- Cs2Ba2AsSb in P4mm: PET-OMAD-S+D3(BJ) (machine-learned potential) unit cell volume (6 atoms) 262.6 Å³
- ZnBeSe2 in P41212: r2SCAN+rVV10 volume of the unit cell 327.4 Å³, number of atoms in the cell 16
- orthorhombic SnS2 in #58: LDA (remark: doubtful: it relaxed to a cell whose proportions differ from the given one's by over 8%) cell volume 138.6 Å³, number of formula units Z 2
- tetragonal Ag2MgSiS4 in #121: HSE06 volume of the conventional unit cell 349.9 Å³, number of atoms in the cell 16